{"compound": "Fe5O7", "space_group": "Cm, #8", "method": "r2SCAN+U", "distance to the convex hull [meV/atom]": 126, "density [g/cm³]": 5.54}
{"compound": "Li2LaYSe4", "space_group": "P2/m, #10", "method": "DFT-r2SCAN", "distance to the convex hull [meV/atom]": 26, "cohesive energy per atom [eV/atom]": 4.62, "density [g/cm³]": 4.69}
{"compound": "Cs3RbRh2O6", "space_group": "C2/m, #12", "method": "r2SCAN+rVV10", "distance to the convex hull [meV/atom]": 88, "cohesive energy per atom [eV/atom]": 3.87, "density [g/cm³]": 4.56}
{"compound": "K3Lu(PO4)2", "space_group": "P-3, #147", "method": "DFT-r2SCAN", "distance to the convex hull [meV/atom]": 0.0, "cohesive energy per atom [eV/atom]": 5.40, "density [g/cm³]": 3.90}